Simulation summary

SmPO4 (space group P21/c) by r²SCAN => bulk over shear modulus 2.02, longitudinal sound speed 6.19 km/s, transverse sound speed 3.38 km/s, mean sound speed 3.77 km/s, Debye temperature 492 K, minimum lattice thermal conductivity 1.4 W/(m K)
Y2TiTaSi2 (space group P-4m2) by r²SCAN (remark: metallic, and in good metals electrons carry most of the heat) => bulk over shear modulus 1.72, longitudinal sound speed 5.39 km/s, transverse sound speed 3.09 km/s, mean sound speed 3.43 km/s, Debye temperature 373 K, minimum lattice thermal conductivity 0.86 W/(m K)
CaLa2Au3 (space group Cmmm) by r²SCAN (remark: metallic, and in good metals electrons carry most of the heat) => bulk over shear modulus 2.88, longitudinal sound speed 3.06 km/s, transverse sound speed 1.49 km/s, mean sound speed 1.68 km/s, Debye temperature 169 K, minimum lattice thermal conductivity 0.38 W/(m K)
Y2Cu2In (space group Cmmm) by r²SCAN (remark: metallic, and in good metals electrons carry most of the heat) => bulk over shear modulus 2.73, longitudinal sound speed 4.13 km/s, transverse sound speed 2.05 km/s, mean sound speed 2.30 km/s, Debye temperature 247 K, minimum lattice thermal conductivity 0.59 W/(m K)